crystal	space group	functional	remark	result
C11H11N9O3	P-1	r2SCAN+rVV10 shifted to the HSE06 gap	-	refractive index at 589 nm for light polarized at 40° to a 1.51; refractive index n at 50° from [010] (λ = 589 nm) 2.00; n(589 nm) at 45° from c 2.14
RbNaMoO4	P21/m	r2SCAN shifted to the HSE06 gap	-	refractive index for 589 nm light polarised parallel to the b-axis 1.72; n(589 nm) at 5° from c 1.74; n(589 nm) nearly ⊥ bc 1.77
Cr2(PO4)Br	P21/c	r2SCAN+U shifted to the HSE06 gap	-	refractive index at 589 nm for light polarized at 5° to a 1.80; refractive index at 589 nm approximately along c* 1.86; refractive index for 589 nm light polarised parallel to the b-axis 1.88
Li2BeBr4	I-42m	r2SCAN+rVV10 shifted to the HSE06 gap	-	refractive index perpendicular to the c axis at 589 nm 1.75; refractive index at 589 nm for light polarized along c 1.74
C14H13NO7	P21	r2SCAN+rVV10 shifted to the HSE06 gap	-	n(589 nm) at 40° from c 1.61; refractive index for 589 nm light polarised parallel to the b-axis 2.00; refractive index at 589 nm for light polarized at 28° to a 2.02
CrTi6O12	P-1	r2SCAN+U shifted to the HSE06 gap	-	refractive index at 589 nm approximately along c* 2.12; refractive index n at 36° from [010] (λ = 589 nm) 2.33; refractive index at 589 nm for light polarized at 45° to a 2.35
Rb2PaPu2Se6	C2/m	r2SCAN+rVV10 shifted to the HSE06 gap	-	refractive index at 589 nm approximately along c* 2.06; refractive index for 589 nm light polarised parallel to the b-axis 2.36; refractive index at 589 nm for light polarized at 3° to a 2.62
samarium chromate(V)	I4122	r2SCAN+U shifted to the HSE06 gap	-	refractive index perpendicular to the c axis at 589 nm 2.37; refractive index at 589 nm for light polarized along c 2.60
PdPt3Al8	Pm-3m	r²SCAN	doubtful	real refractive index (589 nm) 0.460; real refractive index (193 nm) 1.006
Ba2SnSbP	P21/m	r2SCAN+rVV10 shifted to the HSE06 gap	-	n(589 nm) at 14° from c 3.52; refractive index for 589 nm light polarised parallel to the b-axis 3.89; refractive index at 589 nm for light polarized at 32° to a 4.15
SrBiMnSbO6	Pc	r2SCAN+U shifted to the HSE06 gap	-	n(589 nm) at 17° from c 2.16; refractive index for 589 nm light polarised parallel to the b-axis 2.18; refractive index at 589 nm for light polarized at 17° to a 2.21
RbLiSnAs2	C2/m	r2SCAN+rVV10 shifted to the HSE06 gap	-	n(589 nm) at 15° from c 2.91; refractive index for 589 nm light polarised parallel to the b-axis 2.97; refractive index at 589 nm for light polarized at 25° to a 3.19
Ba4YSbO8	Cmmm	r2SCAN shifted to the HSE06 gap	-	a-axis refractive index at 589 nm 1.93; refractive index for 589 nm light polarised parallel to the b-axis 1.97; refractive index at 589 nm for light polarized along c 1.93
SnSiO3	P2/c	r2SCAN shifted to the HSE06 gap	-	n(589 nm) nearly ⊥ bc 1.94; refractive index for 589 nm light polarised parallel to the b-axis 1.97; n(589 nm) at 9° from c 2.01
Bi3Mn2O7	P21	r2SCAN+U shifted to the HSE06 gap	-	refractive index at 589 nm approximately along c* 2.39; refractive index at 589 nm for light polarized at 10° to a 2.57; refractive index for 589 nm light polarised parallel to the b-axis 2.57
Sr3SiCl2	Immm	r2SCAN+rVV10 shifted to the HSE06 gap	-	a-axis refractive index at 589 nm 2.03; refractive index for 589 nm light polarised parallel to the b-axis 2.94; refractive index at 589 nm for light polarized along c 3.10
RbH5P2O8	C2/c	r2SCAN shifted to the HSE06 gap	-	refractive index at 589 nm for light polarized at 39° to a 1.47; refractive index for 589 nm light polarised parallel to the b-axis 1.52; n(589 nm) at 27° from c 1.53
SnGeS4	C2/m	r2SCAN+rVV10 shifted to the HSE06 gap	-	n(589 nm) nearly ⊥ bc 2.93; refractive index for 589 nm light polarised parallel to the b-axis 3.05; n(589 nm) at 6° from c 3.07
La5Ge3N9	Aea2	r2SCAN shifted to the HSE06 gap	-	a-axis refractive index at 589 nm 2.67; refractive index for 589 nm light polarised parallel to the b-axis 2.69; refractive index at 589 nm for light polarized along c 2.60
C10H21Cl2N3OPt	P-1	r2SCAN+rVV10 shifted to the HSE06 gap	-	refractive index n at 27° from [010] (λ = 589 nm) 1.68; n(589 nm) at 31° from c 1.73; refractive index at 589 nm for light polarized at 47° to a 1.77
Ca2NiTiO6	R-3	r2SCAN+U shifted to the HSE06 gap	-	refractive index perpendicular to the c axis at 589 nm 3.48; refractive index at 589 nm for light polarized along c 3.32
Mg2Nb2VO8	C2/c	r2SCAN+U shifted to the HSE06 gap	-	n(589 nm) at 38° from c 2.54; refractive index for 589 nm light polarised parallel to the b-axis 2.77; refractive index at 589 nm for light polarized at 39° to a 2.80
RbCrP2Se7	C2	r2SCAN+rVV10 shifted to the HSE06 gap	-	refractive index at 589 nm approximately along c* 2.60; refractive index for 589 nm light polarised parallel to the b-axis 2.87; refractive index at 589 nm for light polarized at 3° to a 2.98
BaPdO2	Cmcm	r2SCAN shifted to the HSE06 gap	-	a-axis refractive index at 589 nm 2.25; refractive index for 589 nm light polarised parallel to the b-axis 2.12; refractive index at 589 nm for light polarized along c 2.49